First-principles data

Task: estimate the DFT-r2SCAN result for Ga7 La1 Zn5 (Imm2, No. 44).
Answer: electrons per atom (filled shells, Ga 4s) 1.3, band centre from the Fermi level (filled shells, Ga 4s) -6.17 eV, electrons per atom (filled shells, Ga 4p) 2.3 and band centre from the Fermi level (filled shells, Ga 4p) -4.11 eV

Q: What does PET-OMat-S (machine-learned potential) give for WIrRh2 (Cmcm)?
A: The volume is 14.4 Å³ per atom.

Task: estimate the DFT-r2SCAN result for Au1 Ba2 N1 Ni1 (P4/mmm, No. 123).
Answer: shear modulus 29.4 GPa, Young's modulus 76.3 GPa, Poisson ratio 0.30, density 7.64 g/cm³, hydrostatic bulk modulus 60.6 GPa and universal anisotropy index 1.4

Task: estimate the r2SCAN+U result for Cr1 In1 O6 Sb1 (P42nm, No. 102).
Answer: calculated least direct gap 0.63 eV and calculated band gap with spin-orbit coupling 0.60 eV

Task: estimate the DFT-HSE06 result for a (1-11) slab of F3 Ge3 O4 P1 (P1, No. 1) (terminated by F (out of OF), with O beneath, from the bulk band edges).
Answer: surface electron affinity 2.56 eV

Q: What does DFT-r2SCAN give for Au1 In4 Y5 (P4/mmm, No. 123)?
A: The density of states within about 0.2 eV of the Fermi level is 0.590 states/eV per atom.

Task: estimate the r2SCAN+rVV10 result for K4 O4 Si1 (P21/c, No. 14).
Answer: net magnetic moment 0.00 μB per atom

Task: estimate the DFT-r2SCAN result for Al1 Ga1 Ge1 (F-43m, No. 216).
Answer: electrons per atom (filled shells, Ga 4s) 1.3, band centre from the Fermi level (filled shells, Ga 4s) -5.43 eV, electrons per atom (filled shells, Ga 4p) 1.7, band centre from the Fermi level (filled shells, Ga 4p) -4.18 eV, electrons per atom (filled shells, Al 3p) 2.0 and band centre from the Fermi level (filled shells, Al 3p) -5.06 eV

Q: What does DFT-HSE06 give for a neutral W-on-Mo antisite (WMo) (next to 1 Mo and 7 W) in Mo3 Ta1 W8 (C2/m, No. 12) (supercell size: 36 atoms, reference: pure elements) (remark: doubtful: it includes the strain energy of another functional's geometry)?
A: The formation energy is -0.04 eV.

Task: estimate the r2SCAN+rVV10 result for C17H18N2O2 (P-1, No. 2).
Answer: mean Bader charge (C) 0.16 e, mean Bader charge (H) 0.07 e, mean Bader charge (O) -1.20 e and mean Bader charge (N) -0.86 e

Q: What does DFT-r2SCAN give for Al3 La2 Zn2 (C2/m, No. 12)?
A: The unscreened plasma energy of free electrons is 3.56 eV, the least unscreened plasma energy over polarisations is 3.27 eV, the lowest plasmon is 12.73 eV, the plasmonic quality −ε1/ε2 at 633 nm is 0.01, the sunlight absorbed by an opaque piece is 40 % and the daylight through a 10 nm film is 16 %.

Q: What does DFT-HSE06 give for Ba incorporated on the Ti site (BaTi) in a-O66.67Ti33.33 (mean of the individual site values) (remark: this method failed its lab check; a learned potential made the glass)?
A: The transition level above valence band (0/-1) is 2.59 eV, the transition level below conduction band (0/-1) is 1.65 eV, the transition level above valence band (-1/-2) is 1.20 eV, the transition level below conduction band (-1/-2) is 3.04 eV, the transition level above valence band (0/-2) is 1.89 eV and the transition level below conduction band (0/-2) is 2.35 eV.